compound & symmetry & theory & unit-cell volume (Z = 4) [Å³] \\
\hline
MnP-type PdGe & Pnma & PET-OMAD-S (machine-learned potential) & 126.5 \\